With DFT-r2SCAN, we obtain for the (103) surface of Sc<sub>2</sub>CoAl<sub>4</sub>Ge<sub>2</sub> in I4/mmm, no. 139 (outermost layer Sc, subsurface Al) an outer atoms move out from slab middle (Sc) of -0.45 Å.
With r2SCAN+rVV10, we obtain for Sn2SbSe in P4mm a bulk modulus of 45 GPa.
Calculations on LaRhGeSi in P2<sub>1</sub>/m, no. 11 with DFT-r2SCAN yield an electrons per atom (filled shells, La 5d) of 2.2, a band centre from the Fermi level (filled shells, La 5d) of -2.76 eV, an electrons per atom (filled shells, La 4f) of 0.2, a band centre from the Fermi level (filled shells, La 4f) of -1.87 eV, an electrons per atom (filled shells, Rh 4d) of 8.4 and a band centre from the Fermi level (filled shells, Rh 4d) of -3.55 eV.
Calculations on the point defect Ge<sub>P</sub> in Mg<sub>3</sub>Si<sub>6</sub>P<sub>8</sub> in P4<sub>3</sub>32, no. 212 (multiplicity 8, Wyckoff letter c, fractional position 0.35, 0.35, 0.35) with r2SCAN with HSE06 band edges yield a transition level above valence band (+1/0) of 0.18 eV, a transition level below conduction band (+1/0) of 2.51 eV, a transition level above valence band (0/-1) of 0.68 eV and a transition level below conduction band (0/-1) of 2.01 eV.